| crystal | symmetry | system | theory | result |
|---|---|---|---|---|
| tetragonal Ti₂VPd (100) surface | P4/mmm, no. 123 | VPd-terminated, with 2 Ti beneath and, on the other side, terminated by 2 Ti, with VPd beneath | DFT-r2SCAN | average surface energy 2.19 J/m2; mean tensile surface stress τ (in-plane average) 1.9 N/m |
| tetragonal Ta₄Nb₄Mo | I4/mmm, no. 139 | - | DFT-r2SCAN | computed electronic band gap E_g with SOC included 0.00 eV |
| orthorhombic Ba₂SrGa₂Si₂ | Immm, no. 71 | - | DFT-r2SCAN | Ba 5p electron count per atom (filled states) 6.0; normalized first moment of the occupied Ba 5p projected density of states about E_F -14.11 eV; Ga 4s electron count per atom (filled states) 1.2; normalized first moment of the occupied Ga 4s projected density of states about E_F -6.91 eV; Ga 4p electron count per atom (filled states) 2.6; normalized first moment of the occupied Ga 4p projected density of states about E_F -2.87 eV |
| orthorhombic InAsO₄ | Cmcm, no. 63 | - | DFT-HSE06 | computed band gap 3.52 eV |
| Cu7Al | Fm-3m | on the lattice of Rh7Al | DFT-HSE06 | lowest Γ-point phonon frequency excluding acoustic modes (imaginary reported as negative) 87.03 1/cm |
| rhombohedral Ga₄PAsSb₂ | R3m, no. 160 | - | DFT-r2SCAN | lowest Γ-point phonon frequency excluding acoustic modes (imaginary reported as negative) 41.63 1/cm |
| La12MgFe6 | Im-3 | - | DFT-r2SCAN | Fermi-level DOS projected onto La 5d orbitals (per eV per La atom) 0.87; Fermi-level DOS projected onto La 4f orbitals (per eV per La atom) 0.094; Fermi-level DOS projected onto Fe 3d orbitals (per eV per Fe atom) 0.61 |
| triclinic BaAlGaSiSe₆ | P1, no. 1 | - | PET-OMat-S (machine-learned potential) | bulk elastic modulus 22 GPa |
| LiLaO2 | R-3m | - | DFT-PBEsol | hole eff. mass (directional harmonic avg.) 0.972 m₀ |
| triclinic C₁₀H₁₆O₄ | P1̄, no. 2 | - | r²SCAN+rVV10 | bulk elastic modulus 16 GPa |
| hexagonal InMoS₂ | P6₃/mmc, no. 194 | - | r²SCAN+rVV10 | electric field gradient V_zz at In 21.2 ×10²¹ V/m²; η_Q(In) 0.00; absolute value of the nuclear quadrupole coupling constant of indium 396 MHz; In NQR frequency ν_NQR (highest line) 66.1 MHz; electric field gradient V_zz at Mo -5.60 ×10²¹ V/m²; η_Q(Mo) 0.00 |
| monoclinic Li₄TiSnO₆ | C2, no. 5 | - | DFT-r2SCAN | effective electron mass at 6° to the a direction 1.7 m₀; electron effective mass along [010] 1.9 m₀; electron effective mass m_e* at 6° from the (001) normal 15 m₀ |
| triclinic K₂B₄O₇ | P1̄, no. 2 | - | DFT-PBE | unit-cell parameter a 6.560 Å; cell length b 9.812 Å; c-axis length 10.537 Å; interaxial angle alpha 89.19 deg; β 77.41 deg; γ 79.00 deg |
| tetragonal CaSi₂Al₂ | P4/nmm, no. 129 | lattice parameters set to CaGa₂Al₂ values | BEEF-vdW | density of states N(E) averaged over approximately E_F ± 0.2 eV 0.534 states/eV per atom |
| orthorhombic BaMg₂O₃ | Immm, no. 71 | pressurized to 4 GPa | DFT-HSE06 | computed band gap 4.74 eV |
| cubic YB₁₂(111)/cubic LaB₆(111) interface | - | - | r²SCAN+rVV10 | shortest interatomic distance across the interface 1.69 Å |
| monoclinic MnRh₂Pt₆ | C2/m, no. 12 | lattice parameters set to MnRh₂Ni₆ values | DFT-r2SCAN | net magnetic moment μ 0.41 Bohr magnetons per atom |
| tetragonal ordered Sn₀.₅Ge₀.₅O₂ | I4₁md, no. 109 | - | DFT-r2SCAN | electron density-of-states effective mass 0.24 m₀; effective DOS N_c (T = 300 K) 2.9e+18 cm⁻³; energy offset of the second conduction band from the first 3.44 eV; effective hole mass 1.5 m₀; valence-band density-of-states effective mass 1.5 m₀; effective density of states in the valence band at room temperature 4.5e+19 cm⁻³ |
| orthorhombic Sr₂Pt₅Si₃ | Ibam, no. 72 | - | DFT-r2SCAN | L* value 80; CIELAB a* 1; CIE 1976 b* coordinate 10; chroma C* 10 |
| full-Heusler Ni₂HfSn | - | - | optB86b-vdW | formation energy from the elements -0.51 eV/atom |
| hexagonal WNi₂ | P6/mmm, no. 191 | - | DFT-r2SCAN | density of states N(E) averaged over approximately E_F ± 0.2 eV 0.739 states/eV per atom; Fermi velocity averaged over the Fermi surface 4.431 10⁵ m/s; G_Hill 103.6 GPa; aggregate Young's modulus Y (VRH) 276.2 GPa; elastic constant C11 447.5 GPa; elastic constant C12 224.2 GPa |
| orthorhombic InSbSe | Pnma, no. 62 | elements: metals | r²SCAN+rVV10 | lowest energy change on exchanging the positions of two dissimilar atoms 2.37 eV |
| orthorhombic Ni₁₄PdCu | Amm2, no. 38 | - | r²SCAN+SOC | Cu orbital magnetic moment (spin quantization axis along b) 0.003 μB |
| low quartz (SiO₂) | - | Al–Cu complex (Al_Si–Cuᵢ) | DFT-r2SCAN | metastable trap level E_t − E_v (0/-) 6.26 eV |